an optimally tuned hybrid (PBE-based) predicts that Hg2CdS3 (Cc) has a tuned SR EXX fraction of 28.5 % and a ⟨r²⟩ − ⟨r⟩² of the Wannier function used for tuning of 2.52 Å².